Simulation summary

When CdTiRbAs2 in No. 74 is calculated with DFT-r2SCAN, the unit cell volume is 1100 Å³ and the number of formula units Z is 8.
When CuPd5 in No. 189 is calculated with PET-MAD-S 1.6 (machine-learned potential), the cell volume V (Z = 1) is 87.20 Å³ and the volume per atom is 14.53 Å³.
We ran DFT-r2SCAN on Al3AuNi2Zr3 in No. 189 and found that its volume of the unit cell is 151.3 Å³ and its number of atoms in the cell is 9.
When Mg3Al in Pm-3m is calculated with AM05, the unit-cell volume is 83.14 Å³, the number of atoms in the cell is 4 and the volume per atom is 20.79 Å³.
We ran r2SCAN+rVV10 on ScAsF8 in No. 14 and found that its volume of the unit cell (Z = 4) is 588.0 Å³ and its volume per atom is 14.70 Å³.
When PtNiCu2 in Pmm2 is calculated with MACE-MPA-0 (machine-learned potential), the unit cell volume is 50.92 Å³ and the number of formula units Z is 1.
When Sc6GeTe5 in C2/m is calculated with DFT-HSE06, the unit cell volume (24 atoms) is 590.3 Å³.
When Hf6ZnN3 in No. 11 is calculated with DFT-r2SCAN, the volume of the conventional unit cell (20 atoms) is 304.8 Å³.
We ran RPBE on AsI3 in R-3 (remark: it relaxed far from the starting structure) and found that its unit-cell volume (hexagonal axes) is 1897 Å³ and its number of atoms in the cell is 24.
We ran DFT-r2SCAN on Ga2LaSiGe in No. 156 and found that its unit-cell volume (Z = 1) is 111.5 Å³.
We ran r2SCAN+rVV10 on copper(II) hexafluoroarsenate in No. 2 and found that its conventional cell volume is 175.8 Å³, its number of formula units Z is 1 and its volume per atom is 11.72 Å³.
We ran DFT-r2SCAN on Ni5Mn4 in No. 139 (remark: not the ground state; doubtful) and found that its cell volume (Z = 2) is 219.9 Å³ and its volume per atom is 12.21 Å³.